Computed values

| crystal | space group | measured | functional | Cv (T = 50 K) [J/(mol K)] | Cv (T = 100 K) [J/(mol K)] | Cv (T = 200 K) [J/(mol K)] | Cv (T = 298 K) [J/(mol K)] | Cv (T = 600 K) [J/(mol K)] | Cv (T = 1000 K) [J/(mol K)] |
|---|---|---|---|---|---|---|---|---|---|
| bytízite (Cu3SbSe3) | - | - | r²SCAN | 78.4 | 131.6 | 161.0 | 168.7 | 172.9 | 174.3 |
| CdI2-type cobalt(II) bromide (CoBr2) | - | heat capacity = 79.5 J/(mol K) (298 K) | r²SCAN+U+rVV10 | 29.4 | 55.5 | 69.0 | 72.0 | 74.1 | 74.7 |
| monoclinic MoRb2O2S2 | C2/c, no. 15 | - | r²SCAN+rVV10 | 62.3 | 102.2 | 135.1 | 149.8 | 165.9 | 171.5 |
| monoclinic NpNiBaO6 | C2, no. 5 | - | r²SCAN+U | 40.5 | 86.4 | 147.6 | 180.0 | 210.6 | 219.6 |
| tetragonal zinc thiogallate (ZnGa2S4) | P-42m, no. 111 | ZnGa2S4 (phase not stated): heat capacity = 164.6 J/(mol K) (300 K, smoothed values) | r²SCAN | 37.1 | 84.0 | 136.5 | 155.4 | 169.4 | 172.9 |
| InCr2VO6 | R3 | - | r²SCAN+U | 15 | 57 | 140 | 185 | 230 | 242 |
| MgAl2Te4 | I-4 | - | r²SCAN+rVV10 | 67.2 | 109.9 | 149.8 | 162.4 | 171.5 | 173.6 |
| rhombohedral SnIn2NiO6 | R3, no. 146 | - | r²SCAN+U | 26 | 77 | 155 | 195 | 233 | 243 |
| EuOs2P2 | I4/mmm | - | r²SCAN | 38.5 | 68.5 | 100.0 | 112.0 | 121.0 | 123.5 |
| trigonal Ru2SrBa3O9 | P-3m1, no. 164 | - | r²SCAN | 78 | 164 | 261 | 308 | 354 | 366 |
| orthorhombic WCa2SrN4 | Pbca, no. 61 | - | r²SCAN | 32.0 | 80.0 | 132.8 | 157.6 | 185.6 | 194.4 |
| monoclinic GaNa3B4O9 | P21/m, no. 11 | - | r²SCAN | 34 | 102 | 194 | 257 | 355 | 394 |